DFT results

KAmHfZrO6 (Cm) by r2SCAN => energy above the hull (EAH) 67 meV/atom, E_coh per atom 6.52 eV/atom, crystallographic density D_x 7.64 g/cm³, formation enthalpy with spin-orbit coupling -3.306 eV/atom
monoclinic K2Tl2CrCl6 (C2/m, monoclinic) by r²SCAN+U+rVV10 => energy above the hull (EAH) 56 meV/atom, crystallographic density D_x 3.79 g/cm³, formation enthalpy with spin-orbit coupling -1.533 eV/atom
rhombohedral PbPuCl6 (R-3, rhombohedral) by r²SCAN+U => energy above the hull (EAH) 11 meV/atom, crystallographic density D_x 4.47 g/cm³
KSr4Sb3O12 (Im-3m) by r2SCAN => energy above the hull (EAH) 129 meV/atom, E_coh per atom 4.72 eV/atom, crystallographic density D_x 5.53 g/cm³, formation enthalpy with spin-orbit coupling -2.229 eV/atom
triclinic C20H19F (P-1, triclinic) by r²SCAN+rVV10 => energy above the hull (EAH) 137 meV/atom, E_coh per atom 5.08 eV/atom, crystallographic density D_x 1.35 g/cm³
monoclinic Tl2PbHfSe4 (C2/c, monoclinic) by r²SCAN+rVV10 => energy above the hull (EAH) 0.0 meV/atom, E_coh per atom 4.11 eV/atom, crystallographic density D_x 8.24 g/cm³, formation enthalpy with spin-orbit coupling -0.885 eV/atom
monoclinic Li3Pb2PaSe6 (C2/m, monoclinic) by r²SCAN+rVV10 => energy above the hull (EAH) 11 meV/atom, E_coh per atom 4.06 eV/atom, crystallographic density D_x 6.41 g/cm³, formation enthalpy with spin-orbit coupling -1.185 eV/atom
monoclinic SrTi(AsO4)2 (C2/m, monoclinic) by r2SCAN => energy above the hull (EAH) 14 meV/atom, E_coh per atom 5.18 eV/atom, crystallographic density D_x 4.13 g/cm³
monoclinic C17H10BrNO4 (P21, monoclinic) by r²SCAN+rVV10 => energy above the hull (EAH) 397 meV/atom, E_coh per atom 5.28 eV/atom, crystallographic density D_x 1.74 g/cm³
triclinic C8H8O2Se (P-1, triclinic) by r²SCAN+rVV10 => energy above the hull (EAH) 226 meV/atom, E_coh per atom 4.85 eV/atom, crystallographic density D_x 1.96 g/cm³
Bi2CoTiO6 (R3) by r²SCAN+U => energy above the hull (EAH) 22 meV/atom, crystallographic density D_x 8.11 g/cm³, formation enthalpy with spin-orbit coupling -1.834 eV/atom
monoclinic RbPuO3Cl (P21/m, monoclinic) by r2SCAN => energy above the hull (EAH) 5 meV/atom, E_coh per atom 4.83 eV/atom, crystallographic density D_x 5.46 g/cm³, formation enthalpy with spin-orbit coupling -2.591 eV/atom
monoclinic Tl3LaPu2Se6 (C2/m, monoclinic) by r²SCAN+rVV10 => energy above the hull (EAH) 0.0 meV/atom, E_coh per atom 4.39 eV/atom, crystallographic density D_x 7.78 g/cm³, formation enthalpy with spin-orbit coupling -1.427 eV/atom
trigonal K4Zr5O12 (P-3m1, trigonal) by r2SCAN => energy above the hull (EAH) 0.0 meV/atom, E_coh per atom 6.33 eV/atom, crystallographic density D_x 4.34 g/cm³
CoMnIO6 (P-31c) by r²SCAN+U => energy above the hull (EAH) 42 meV/atom, crystallographic density D_x 5.64 g/cm³, formation enthalpy with spin-orbit coupling -1.052 eV/atom
monoclinic GdS2 (P21/c, monoclinic) by r2SCAN => energy above the hull (EAH) 5 meV/atom, E_coh per atom 5.29 eV/atom, crystallographic density D_x 5.91 g/cm³ [experiment: GdS2 (phase not stated): density = 5.98 g/cm³ (x-ray)]
rhombohedral Na4Sc3InS8 (R-3m, rhombohedral) by r2SCAN => energy above the hull (EAH) 14 meV/atom, E_coh per atom 4.43 eV/atom, crystallographic density D_x 3.05 g/cm³
ScTaV2O6 (R3) by r²SCAN+U => energy above the hull (EAH) 6 meV/atom, crystallographic density D_x 6.24 g/cm³, formation enthalpy with spin-orbit coupling -2.993 eV/atom
monoclinic RbInAs (C2/m, monoclinic) by r²SCAN+rVV10 => energy above the hull (EAH) 0.0 meV/atom, E_coh per atom 2.74 eV/atom, crystallographic density D_x 4.68 g/cm³
triclinic AuNp(PO4)2 (P-1, triclinic) by r²SCAN+U => energy above the hull (EAH) 102 meV/atom, crystallographic density D_x 4.95 g/cm³
monoclinic Cs3AgCu2Cl8 (C2/m, monoclinic) by r²SCAN+rVV10 => energy above the hull (EAH) 39 meV/atom, E_coh per atom 3.18 eV/atom, crystallographic density D_x 3.74 g/cm³
monoclinic LiYIn2Cl6 (P21/c, monoclinic) by r²SCAN+rVV10 => energy above the hull (EAH) 20 meV/atom, E_coh per atom 3.82 eV/atom, crystallographic density D_x 3.43 g/cm³
cubic Rb4Cu3HgF12 (Im-3m, cubic) by r²SCAN+U => energy above the hull (EAH) 28 meV/atom, crystallographic density D_x 5.40 g/cm³, formation enthalpy with spin-orbit coupling -2.320 eV/atom
orthorhombic Cs2PdI3Br (Amm2, orthorhombic) by r²SCAN+rVV10 => energy above the hull (EAH) 43 meV/atom, E_coh per atom 2.87 eV/atom, crystallographic density D_x 4.25 g/cm³, formation enthalpy with spin-orbit coupling -1.167 eV/atom